At the r²SCAN level, NiIr5Ga4 in P4/mmm shows an energy above hull (E_hull) of 30 meV per atom, a cohesive energy E_c of 5.50 eV atom⁻¹, a total density of states (TDOS) at E_F of 0.33 per eV per atom, a band-structure Sommerfeld coefficient γ_band of 7.7 mJ/(mol K²), a density ρ of 15.87 g/cc and a formation enthalpy with spin-orbit coupling of -0.314 eV atom⁻¹. According to r²SCAN, NiPdZnIn in #216 has an energy above hull (E_hull) of 96 meV per atom, a cohesive energy E_c of 3.48 eV atom⁻¹, a total density of states (TDOS) at E_F of 0.43 per eV per atom, a band-structure Sommerfeld coefficient γ_band of 4.08 mJ/(mol K²) and a density ρ of 9.77 g/cc. At the r²SCAN level, Ti₆InSb₂ in #189 shows an energy above hull (E_hull) of 95 meV per atom, a cohesive energy E_c of 4.30 eV atom⁻¹, a total density of states (TDOS) at E_F of 0.48 per eV per atom, a band-structure Sommerfeld coefficient γ_band of 10.26 mJ/(mol K²), a density ρ of 6.28 g/cc and a formation enthalpy with spin-orbit coupling of -0.349 eV atom⁻¹. At the r2SCAN+U level, CsVOF3 in Pbam shows a Cv (T = 50 K) of 39.0 J/(mol K), a Cv (T = 100 K) of 72.0 J/(mol K), a Cv (T = 200 K) of 108.0 J/(mol K), a Cv (T = 298 K) of 124.2 J/(mol K), a Cv (T = 600 K) of 141.0 J/(mol K) and a Cv (T = 1000 K) of 146.4 J/(mol K). According to r²SCAN, Y₆Pt₁₃Al₄ in #229 has an energy above hull (E_hull) of 0.0 meV per atom, a cohesive energy E_c of 6.19 eV atom⁻¹, a total density of states (TDOS) at E_F of 0.27 per eV per atom, a band-structure Sommerfeld coefficient γ_band of 14.5 mJ/(mol K²), a density ρ of 12.36 g/cc and a formation enthalpy with spin-orbit coupling of -1.256 eV atom⁻¹. According to r2SCAN+U, Ga2CrMoO6 in C2/c has a Cv (T = 50 K) of 19 J/(mol K), a Cv (T = 100 K) of 64 J/(mol K), a Cv (T = 200 K) of 138 J/(mol K), a Cv (T = 298 K) of 182 J/(mol K), a Cv (T = 600 K) of 228 J/(mol K) and a Cv (T = 1000 K) of 241 J/(mol K). At the r²SCAN level, Sr₁₁Zn₄In₉ in #65 shows an energy above hull (E_hull) of 49 meV per atom, a cohesive energy E_c of 2.40 eV atom⁻¹, a total density of states (TDOS) at E_F of 0.48 per eV per atom, a band-structure Sommerfeld coefficient γ_band of 27.4 mJ/(mol K²) and a density ρ of 5.08 g/cc. At the PBEsol+DMFT level, ZrPdGe2 in P4/nmm (on the lattice of ZrAuGe2) shows an electronic heat capacity coefficient of 5.456 mJ/(mol K²). At the r²SCAN level, Mg₄RhCu₃ in #123 shows an energy above hull (E_hull) of 59 meV per atom, a cohesive energy E_c of 3.18 eV atom⁻¹, a total density of states (TDOS) at E_F of 0.42 per eV per atom, a band-structure Sommerfeld coefficient γ_band of 7.92 mJ/(mol K²) and a density ρ of 5.40 g/cc. According to r²SCAN, Ag4Au3In2 in P-1 has an energy above hull (E_hull) of 36 meV per atom, a cohesive energy E_c of 3.07 eV atom⁻¹, a total density of states (TDOS) at E_F of 0.27 per eV per atom, a band-structure Sommerfeld coefficient γ_band of 5.67 mJ/(mol K²), a density ρ of 12.63 g/cc and a formation enthalpy with spin-orbit coupling of -0.116 eV atom⁻¹. At the r²SCAN level, Ho₂ReB₆ in #55 (remark: 4f levels left out) shows an energy above hull (E_hull) of 0.0 meV per atom, a total density of states (TDOS) at E_F of 0.19 per eV per atom, a band-structure Sommerfeld coefficient γ_band of 3.96 mJ/(mol K²), a density ρ of 10.04 g/cc and a formation enthalpy with spin-orbit coupling of -0.713 eV atom⁻¹. According to r2SCAN+U, Cs₄CaNi₃F₁₂ in #166 has a Cv (T = 50 K) of 128 J/(mol K), a Cv (T = 100 K) of 264 J/(mol K), a Cv (T = 200 K) of 398 J/(mol K), a Cv (T = 298 K) of 446 J/(mol K), a Cv (T = 600 K) of 484 J/(mol K) and a Cv (T = 1000 K) of 494 J/(mol K). At the PBEsol+DMFT level, RuPtPdCu in F-43m shows an electronic heat capacity coefficient of 42.96 mJ/(mol K²). According to r²SCAN, Sc2MgZrN in P4/mmm has an energy above hull (E_hull) of 28 meV per atom, a cohesive energy E_c of 4.93 eV atom⁻¹, a total density of states (TDOS) at E_F of 0.41 per eV per atom, a band-structure Sommerfeld coefficient γ_band of 4.85 mJ/(mol K²) and a density ρ of 3.99 g/cc. At the r²SCAN level, LaMnC₂ in #9 shows an energy above hull (E_hull) of 13 meV per atom, a cohesive energy E_c of 5.88 eV atom⁻¹, a total density of states (TDOS) at E_F of 0.34 per eV per atom, a band-structure Sommerfeld coefficient γ_band of 3.20 mJ/(mol K²) and a density ρ of 6.24 g/cc. At the r²SCAN level, Sr2Pt2GaAl in Ibam shows an energy above hull (E_hull) of 33 meV per atom, a cohesive energy E_c of 4.46 eV atom⁻¹, a total density of states (TDOS) at E_F of 0.60 per eV per atom, a band-structure Sommerfeld coefficient γ_band of 8.52 mJ/(mol K²), a density ρ of 7.85 g/cc and a formation enthalpy with spin-orbit coupling of -0.882 eV atom⁻¹.